Q: What does r²SCAN+rVV10 give for C$_{14}$H$_{14}$Mn$_{2}$N$_{2}$O$_{16}$P$_{2}$ in P$\bar{1}$, #2?
A: The rigidity modulus is 12.5 GPa, the Young's modulus of elasticity is 33.8 GPa, the Poisson's coefficient ν is 0.35, the volumetric mass density is 2.17 g/cm3, the bulk modulus under hydrostatic loading is 34.1 GPa and the universal anisotropic index is 16.

Task: estimate the DFT-HSE06 result for LuB3O6 in Ibam.
Answer: calculated E$_{g}$ (direct) 7.21 eV